Simulation summary

Gd2MgTiO6 (space group P21/c) was studied in DFT (r2SCAN), where its per-atom electron population of the occupied Gd(5d) states equals 1.2, its occupied Gd 5d band center relative to the valence band maximum equals -2.45 eV, its per-atom electron population of the occupied Gd(4f) states equals 7.1, its occupied Gd 4f band center relative to the valence band maximum equals -2.17 eV, its per-atom electron population of the occupied Ti(3d) states equals 1.9 and its occupied Ti 3d band center relative to the valence band maximum equals -2.87 eV.
CmMnPO (space group P4/nmm) was studied in DFT (r2SCAN), where its separation of the two highest valence bands in the VBM spin channel equals 0.00 eV.
A dilute Te solute in SrRuO3 (space group R-3c) was studied in DFT (r2SCAN) (remark: it replaces Ru), where its solution enthalpy at the solid solubility limit equals 1.46 eV and its volume change equals 5.8 Å³ per solute atom.
Li₂Be₂PSb (space group P4mm) was studied in PET-OMAD-S (machine-learned potential), where its softest optical mode frequency at q = 0 (negative if unstable) equals 109.7 cm⁻¹.
Within r2SCAN+U, CaFe₃O(PO₄)₃ (space group P2₁/m) (calculated at 300 K) is found to have a κL of 2.7 W/m-K, an isotopically pure κph of 2.7 W/m-K, a lattice thermal conductivity at a grain size of 100 nm of 2.2 W/m-K, a lattice thermal diffusivity αL of 1.2 mm²/s, a CV of 2.32 MJ/(m³ K) and a heat-capacity-weighted anharmonic linewidth-to-frequency ratio in percent of 2.6.
Within DFT (PBEsol), SrGaP (space group P3m1) is found to have a softest optical mode frequency at q = 0 (negative if unstable) of 127.5 cm⁻¹.
Within DFT (r2SCAN), Zr₅Fe₄Rh (space group P4/mmm) is found to have an avg. Im ε_inter for λ from 800 to 2500 nm of 32.
LaAsO₄ (lanthanum orthoarsenate) (space group I4₁/amd) was studied in WC, where its calculated bandgap equals 3.57 eV.
Within r2SCAN+rVV10, Ca₂BiO₄ (space group Pbam) (remark: with spin-orbit coupling) is found to have an energy relative to the most stable decomposition products of 47 meV atom⁻¹.
Within PBEsol+SOC, IrCo₄Ag (space group P3m1) is found to have a DOS within ~0.2 eV of EF of 0.849 states/eV per atom, a largest atomic spin magnetic moment of 1.689 μ_B and a max. abs. orbital moment on a single atom of 0.101 μ_B.
Within DFT (r2SCAN), orthorhombic perovskite barium hafnium sulfide is found to have an rms displacement of S along the a axis at 298 K of 0.108 Å, a root-mean-square displacement of sulfur atoms along b at 298 K of 0.105 Å and a root mean square atomic displacement (S, ∥ c, 298 K) of 0.105 Å.
A (0001)-oriented surface of HfZn₃ (space group P6₃/mmc) was studied in DFT (r2SCAN), where its work function equals 3.96 eV.